First-principles data

r2SCAN+rVV10 run on BaCdSbI [R-3m] finished: E above hull = 51 meV/atom, cohesive energy = 3.11 eV/atom, ρ = 5.36 g/cm³, DFT+SOC formation energy = -1.155 eV/atom
r2SCAN+rVV10 run on Cs6Ho21S34Cl [C2/m] (remark: 4f levels left out) finished: E above hull = 0.0 meV/atom, ρ = 5.36 g/cm³
r²SCAN run on double perovskite Sr₂CaOsO₆ finished: E above hull = 0.0 meV/atom, cohesive energy = 5.59 eV/atom, ρ = 6.06 g/cm³, DFT+SOC formation energy = -2.513 eV/atom
r²SCAN run on Ba1 Br2 Eu1 H2 [#99] finished: E above hull = 23 meV/atom, cohesive energy = 3.52 eV/atom, ρ = 5.39 g/cm³
r²SCAN run on O6 Te2 Th1 [#14] finished: E above hull = 0.0 meV/atom, cohesive energy = 5.19 eV/atom, ρ = 6.61 g/cm³, DFT+SOC formation energy = -2.123 eV/atom; vs observed: O6 Te2 Th1 (cubic): density 5.95 g/cm³ (X-ray density, powder X-ray diffraction)
r²SCAN run on β-Zn₂V₂O₇ finished: E above hull = 23 meV/atom, cohesive energy = 5.15 eV/atom, ρ = 4.30 g/cm³
r2SCAN+rVV10 run on C₂₂H₃₆N₆NiO₂S₄ [#2] finished: E above hull = 136 meV/atom, cohesive energy = 4.48 eV/atom, ρ = 1.52 g/cm³
r2SCAN+rVV10 run on Ag1 O3 Te1 Tl1 [#45] finished: E above hull = 50 meV/atom, cohesive energy = 3.61 eV/atom, ρ = 7.78 g/cm³, DFT+SOC formation energy = -0.808 eV/atom
r²SCAN run on CsNaHfO3 [Cmcm] finished: E above hull = 34 meV/atom, cohesive energy = 5.51 eV/atom, ρ = 6.10 g/cm³, DFT+SOC formation energy = -2.737 eV/atom
r²SCAN run on Cu1 F8 Na6 [#139] finished: E above hull = 14 meV/atom, cohesive energy = 3.89 eV/atom, ρ = 3.06 g/cm³
r2SCAN+U+rVV10 run on TlAgFe2Br8 [C2/m] finished: E above hull = 40 meV/atom, ρ = 4.58 g/cm³, DFT+SOC formation energy = -0.628 eV/atom
r2SCAN+rVV10 run on Li2BeI4 [I-42m] finished: E above hull = 25 meV/atom, cohesive energy = 2.88 eV/atom, ρ = 3.74 g/cm³, DFT+SOC formation energy = -1.016 eV/atom
r²SCAN run on N2 Nb1 Y1 [#194] finished: E above hull = 0.0 meV/atom, cohesive energy = 6.68 eV/atom, ρ = 7.16 g/cm³
r²SCAN run on F7 Rb3 Se1 [#127] finished: E above hull = 14 meV/atom, cohesive energy = 3.46 eV/atom, ρ = 3.89 g/cm³
r2SCAN+U run on K1 O3 U1 [#221] finished: E above hull = 0.0 meV/atom, ρ = 6.75 g/cm³
r²SCAN run on Ir1 La2 O6 Sr1 [#14] finished: E above hull = 75 meV/atom, cohesive energy = 6.08 eV/atom, ρ = 7.43 g/cm³, DFT+SOC formation energy = -2.714 eV/atom
r²SCAN run on Bi1 F7 Ga2 O1 [#44] finished: E above hull = 66 meV/atom, cohesive energy = 4.15 eV/atom, ρ = 5.30 g/cm³, DFT+SOC formation energy = -2.555 eV/atom
r²SCAN run on H2 La2 Se1 Te1 [#164] finished: E above hull = 10 meV/atom, cohesive energy = 4.50 eV/atom, ρ = 6.29 g/cm³, DFT+SOC formation energy = -1.612 eV/atom
r2SCAN+rVV10 run on C14H13NO5 [P-1] finished: E above hull = 245 meV/atom, cohesive energy = 5.05 eV/atom, ρ = 1.52 g/cm³
r2SCAN+rVV10 run on Cd1 Mg2 Se5 Zn2 [#44] finished: E above hull = 21 meV/atom, cohesive energy = 3.23 eV/atom, ρ = 4.57 g/cm³
r2SCAN+rVV10 run on Cl1 Cs1 N1 [#14] finished: E above hull = 79 meV/atom, cohesive energy = 3.79 eV/atom, ρ = 2.63 g/cm³
r2SCAN+rVV10 run on C₈H₁₅NO₆ [#4] finished: E above hull = 206 meV/atom, cohesive energy = 4.44 eV/atom, ρ = 1.57 g/cm³
r2SCAN+rVV10 run on Ba3Te2F2 [C2/m] finished: E above hull = 82 meV/atom, cohesive energy = 4.87 eV/atom, ρ = 5.38 g/cm³, DFT+SOC formation energy = -2.947 eV/atom
r2SCAN+U run on Co1 O6 Os1 Ra1 [#149] finished: E above hull = 12 meV/atom, ρ = 7.22 g/cm³, DFT+SOC formation energy = -1.685 eV/atom